{"compound": "HfNCl/GaS vdW heterojunction", "method": "r²SCAN+rVV10", "interface binding energy [meV Å⁻²]": 12.9, "d_interlayer [Å]": 3.39, "interface dipole energy [eV]": -0.0583}
{"compound": "SnS/PbBi₂Te₄ vdW heterojunction", "method": "r²SCAN+rVV10", "interface binding energy [meV Å⁻²]": 17.8, "d_interlayer [Å]": 3.38}